Compound & Space group & Functional & Result \\
\hline
ZrLaN$_2$ & P4/mmm & r2SCAN+rVV10 & unit cell volume (4 atoms) 60.44 Å³ \\
YZr5N4 & C2/m & r²SCAN & unit cell volume (Z = 2) 302.8 Å³ \\
Al$_3$GaPSb$_3$ & Cm & PET-OMat-S (machine-learned potential) & conventional cell volume 441.5 Å³; number of formula units Z 2 \\
La$_2$CCl$_2$ & P$\bar{3}$m1 & rVV10 & unit cell volume 131.3 Å³; number of formula units Z 1 \\
niningerite (MgS) & - & vdW-DF3-opt2 & unit cell volume 140.4 Å³; number of atoms in the cell 8 \\
Rh$_3$LaB$_2$ & P6/mmm & r²SCAN & cell volume V 81.90 Å³; number of atoms in the cell 6 \\
InLaTl$_2$O$_4$ & P2/m & MACE-MPA-0 (machine-learned potential) & cell volume V (Z = 1) 143.7 Å³ \\
UAgCsTeS$_2$ & Cmcm & r2SCAN+rVV10 & cell volume (Z = 4) 758.6 Å³; volume per atom 31.61 Å³ \\
ScY3Ag2 & P4/mmm & rSCAN & unit cell volume 153.1 Å³; number of atoms in the cell 6 \\
Ni$_5$PdCo & R3m & PBEsol & cell volume (hexagonal axes, 21 atoms) 233.5 Å³; volume per atom 11.12 Å³ \\
Rb$_3$KBr$_2$Cl$_2$F$_4$ & Amm2 & SevenNet-l3i5 (machine-learned potential) & unit cell volume 660.1 Å³; number of formula units Z 2 \\
Al$_2$Pt$_5$U & I4/mmm & r²SCAN & unit cell volume 259.9 Å³; number of atoms in the cell 16 \\
MoNbTi & P3m1 & PBEsol & unit cell volume (Z = 1) 48.62 Å³; volume per atom 16.21 Å³ \\
Ba6Ni2O9 & I4/m & r2SCAN+U & unit cell volume (34 atoms) 606.9 Å³; volume per atom 17.85 Å³ \\
CuAgNiCo & Pmm2 & MACE-MPA-0 (machine-learned potential) & cell volume V 52.42 Å³; number of atoms in the cell 4; volume per atom 13.11 Å³ \\
Ga$_8$Ag$_6$Pd$_2$Sr$_3$Ba & Fmm2 & PET-MAD-S 1.6 (machine-learned potential) & cell volume V 1741 Å³; number of atoms in the cell 80 \\
TlAlPAs & P3m1 & PBE & unit cell volume 102.8 Å³; number of formula units Z 1; volume per atom 25.71 Å³ \\
FeOCl-type ZrNCl & - & vdW-DF3-opt1 & volume of the unit cell 116.7 Å³; number of atoms in the cell 6 \\
cubic ReO$_3$ & Pm$\bar{3}$m & r²SCAN & volume of the unit cell 52.56 Å³; number of formula units Z 1 \\
CrNa$_3$H$_6$ & C2/m & GAM & unit cell volume 241.1 Å³; number of formula units Z 2 \\
Pb$_4$SSe$_3$ & R3m & MACE-MPA-0 (machine-learned potential) & volume of the unit cell (hexagonal axes) 923.1 Å³; number of atoms in the cell 24 \\
Cs$_2$Cu(SO$_4$)$_2$·6H$_2$O Tutton's salt & - & r2SCAN+U+rVV10 & unit cell volume (62 atoms) 703.1 Å³ \\
Bi$_2$O$_2$ICl & P4mm & r2SCAN+rVV10 & cell volume V (6 atoms) 129.3 Å³; volume per atom 21.55 Å³ \\
IrLiO$_3$ & Pmma & r²SCAN & unit cell volume (10 atoms) 103.0 Å³ \\